Calculated properties

DFT-HSE06 predicts that NiSi(100)/Si(111) contact with In dopant atoms on interfacial Si sites (1.3×10¹⁴ per cm²) (remark: the contact is strongly strained; the reference site may not be converged; an idealized interface; the same calculation in r2SCAN failed its lab check) has a segregation energy (from the interior of Si) of -1.45 eV, a segregation energy (from the interior of NiSi) of -0.80 eV and a partition energy (inside NiSi less inside Si) of -0.65 eV. DFT-HSE06 predicts that Sb replacing P at the interface between In0.5Al0.5P and the In0.5Ga0.5P(001) substrate (1.55×10¹⁴ per cm²) has a segregation energy (from the interior of In0.5Ga0.5P) of 0.00 eV, a segregation energy (from the interior of In0.5Al0.5P) of -0.17 eV, a partition energy (inside In0.5Al0.5P less inside In0.5Ga0.5P) of 0.17 eV and a shift of the band offsets (In0.5Al0.5P less In0.5Ga0.5P) of 0.00 eV.